Simulation summary

r2SCAN run on Zr6IrPt (I4/mmm) finished: stiffness matrix element C11 = 200 GPa, stiffness matrix element C12 = 114 GPa, stiffness matrix element C13 = 94.3 GPa, stiffness matrix element C33 = 151 GPa, stiffness matrix element C44 = 69.2 GPa, stiffness matrix element C66 = 56.8 GPa
r2SCAN+U run on RbUReO6 (Imm2) finished: conduction-band effective mass along a = 0.27 m0, me*[001] = 1.7 m0, b-axis electron effective mass = 3.2 m0